RbK₂I₃ (P-3m1) | PET-MAD-S 1.6 (machine-learned potential) | conventional cell volume: 277.9 Å³ | number of atoms in the cell: 6 | volume per atom: 46.32 Å³
AgCuSe (Cm) | r²SCAN | cell volume V: 244.1 Å³ | number of formula units Z: 4 | volume per atom: 20.34 Å³